Computed values

* AgAlCa (No. 189): r2SCAN convex hull distance ΔE_hull 28 meV/atom, crystal binding energy relative to isolated atoms 3.16 eV atom⁻¹, total DOS at the Fermi energy 0.47 per eV per atom, band-structure Sommerfeld coefficient γ_band 3.33 mJ/(mol K²), mass per unit volume 4.38 g/cm3
* CoTi4 (No. 87): PBEsol+DMFT Sommerfeld coefficient γ 19.575 mJ/(mol K²)
* Al2C3Cr5 (No. 166): PBEsol+DMFT Sommerfeld coefficient γ 39.45 mJ/(mol K²)
* Mg2ZrPd3 (P-3m1): r2SCAN convex hull distance ΔE_hull 8 meV/atom, crystal binding energy relative to isolated atoms 4.27 eV atom⁻¹, total DOS at the Fermi energy 0.56 per eV per atom, band-structure Sommerfeld coefficient γ_band 7.98 mJ/(mol K²), mass per unit volume 7.53 g/cm3
* GaTiZn2 (No. 123): r2SCAN convex hull distance ΔE_hull 0.0 meV/atom, crystal binding energy relative to isolated atoms 2.99 eV atom⁻¹, total DOS at the Fermi energy 0.34 per eV per atom, band-structure Sommerfeld coefficient γ_band 3.24 mJ/(mol K²), mass per unit volume 7.04 g/cm3
* Ag8Al3 (No. 12): r2SCAN convex hull distance ΔE_hull 28 meV/atom, crystal binding energy relative to isolated atoms 3.10 eV atom⁻¹, total DOS at the Fermi energy 0.27 per eV per atom, band-structure Sommerfeld coefficient γ_band 7.0 mJ/(mol K²), mass per unit volume 8.60 g/cm3
* MnRu5Ti6 (No. 71): r2SCAN convex hull distance ΔE_hull 0.0 meV/atom, crystal binding energy relative to isolated atoms 5.96 eV atom⁻¹, total DOS at the Fermi energy 0.24 per eV per atom, band-structure Sommerfeld coefficient γ_band 7.0 mJ/(mol K²), mass per unit volume 8.27 g/cm3
* C2N2Ti3V (010) (No. 12), 4.5 Å film: PBEsol+DMFT Sommerfeld coefficient γ 9.904 mJ/(mol K²)
* Fr4O10Pa3 (No. 139): r2SCAN convex hull distance ΔE_hull 6 meV/atom, total DOS at the Fermi energy 0.37 per eV per atom, band-structure Sommerfeld coefficient γ_band 14.8 mJ/(mol K²), mass per unit volume 8.69 g/cm3, formation energy per atom including spin-orbit coupling -2.993 eV atom⁻¹
* K5AgBi2 (R-3m): r2SCAN+rVV10 isochoric molar heat capacity at 50 K 128.0 J/(mol K), isochoric molar heat capacity at 100 K 174.4 J/(mol K), isochoric molar heat capacity at 200 K 192.8 J/(mol K), isochoric molar heat capacity at 298 K 196.0 J/(mol K), isochoric molar heat capacity at 600 K 198.4 J/(mol K), isochoric molar heat capacity at 1000 K 199.2 J/(mol K)
* Cs2NpSe4 (I4/mmm): r2SCAN+rVV10 convex hull distance ΔE_hull 118 meV/atom, crystal binding energy relative to isolated atoms 3.76 eV atom⁻¹, total DOS at the Fermi energy 0.42 per eV per atom, band-structure Sommerfeld coefficient γ_band 6.93 mJ/(mol K²), mass per unit volume 5.21 g/cm3, formation energy per atom including spin-orbit coupling -1.313 eV atom⁻¹
* Ti6IrPd5 (Immm): r2SCAN convex hull distance ΔE_hull 26 meV/atom, crystal binding energy relative to isolated atoms 5.25 eV atom⁻¹, total DOS at the Fermi energy 0.75 per eV per atom, band-structure Sommerfeld coefficient γ_band 21.2 mJ/(mol K²), mass per unit volume 9.12 g/cm3, formation energy per atom including spin-orbit coupling -0.609 eV atom⁻¹